Calculated properties

## orthorhombic MnHg₂Pb₂ in Fmmm
WC results
remark: another spin order may be lower
total spin moment: 2.68 μB/formula unit

## monoclinic FeCdSn₂SbAs₃ in Cm
HSEsol results
remark: not the ground state
total spin moment: 3.98 μB/formula unit